Computed values

Q: What does r2SCAN give for In5AgS8 (space group F-43m)?
A: The ρ_calc is 4.836 g/cm³, the ⟨d_NN⟩ is 2.529 angstrom, the unit cell dimension a is 10.88 angstrom and the average nearest-neighbor distance around In (CN = 4) is 2.590 angstrom.
As measured, In5AgS8 (spinel, Fd-3m) has a density of 4.85 g/cm³ (directly measured, not X-ray).

Task: estimate the r2SCAN result for MnFe (space group Pmmn).
Answer: ρ_calc 7.32 g/cm³, E_hull (compound itself excluded from the hull) 48 meV/atom, cohesive energy of the solid 3.90 eV/atom and DOS at the Fermi level 0.41 per eV per atom

Q: What does r2SCAN give for AgCuIrF6 (space group P4_2nm, tetragonal)?
A: The ρ_calc is 6.55 g/cm³.

Q: What does r2SCAN give for MgAs2O6 (space group P-31m, trigonal)?
A: The ρ_calc is 5.01 g/cm³, the E_hull (compound itself excluded from the hull) is -49 meV/atom and the cohesive energy of the solid is 4.49 eV/atom.

Q: What does r2SCAN0 give for ordered Ba0.125Sr0.875ZrB2O6 (space group R-3, rhombohedral)?
A: The ρ_calc is 4.11 g/cm³ and the E_hull (compound itself excluded from the hull) is 6 meV/atom.

Q: What does r2SCAN give for MgIrPdIn (space group F-43m, cubic) (remark: elastically unstable)?
A: The ρ_calc is 11.3 g/cm³.

Q: What does r2SCAN give for CrTa5N3 (space group Cm, monoclinic)?
A: The ρ_calc is 14.29 g/cm³, the cohesive energy of the solid is 7.29 eV/atom and the DOS at the Fermi level is 0.401 per eV per atom.

Task: estimate the r2SCAN+rVV10 result for Ti3NbAs5 (space group C2/m, monoclinic).
Answer: ρ_calc 6.24 g/cm³, E_hull (compound itself excluded from the hull) 63 meV/atom, cohesive energy of the solid 4.96 eV/atom and DOS at the Fermi level 0.40 per eV per atom

Q: What does r2SCAN give for Zr2PtNiGe2 (space group R3m)?
A: The ρ_calc is 8.841 g/cm³, the ⟨d_NN⟩ is 2.560 angstrom, the unit cell dimension a is 4.258 angstrom, the unit-cell parameter c is 20.87 angstrom and the avg. 1NN shell distance (Zr site) is 2.763 angstrom.

Q: What does r2SCAN give for In5Ga2NSb6 (space group R3m, rhombohedral)?
A: The ρ_calc is 5.666 g/cm³, the ⟨d_NN⟩ is 2.614 angstrom, the unit cell dimension a is 4.415 angstrom, the unit-cell parameter c is 75.94 angstrom and the average distance from the N site to its 4 nearest neighbors is 2.422 angstrom.

Q: What does r2SCAN give for ordered Ba0.5Ca0.5TiO3 (space group Amm2, orthorhombic)?
A: The ρ_calc is 4.82 g/cm³, the E_hull (compound itself excluded from the hull) is 31 meV/atom and the cohesive energy of the solid is 6.45 eV/atom.

Q: What does r2SCAN give for Al7C3N3 (space group P6_3mc, hexagonal)?
A: The ρ_calc is 3.08 g/cm³, the E_hull (compound itself excluded from the hull) is 110 meV/atom, the cohesive energy of the solid is 5.56 eV/atom and the DOS at the Fermi level is 0.10 per eV per atom.
In experiments on it, the density is 3.102 g/cm³ (X-ray density, X-ray diffraction).